Calculated properties

| Compound | Space group | Theory | Remark | Result |
|---|---|---|---|---|
| Ga5CrNb12C6 | Amm2 | r2SCAN+DMFT at 600 K with a fixed double counting, paramagnetic | - | DMFT spectral gap in the paramagnetic state 0.0 eV; instantaneous local moment (DFT+DMFT) 3.01 μB; long-time local moment from DMFT 2.30 μB |
| Cu4CoZr | F-43m | hybrid DFT (HSE06) | doubtful | formation enthalpy -0.13 eV/atom |
| Rh2YMgSi2 | P-3m1 | DFT (r2SCAN) | - | bulk elastic modulus 123 GPa |
| BaAg2AsTe4 | I222 | r2SCAN+rVV10 | - | D(EF) 0.42 per eV per atom |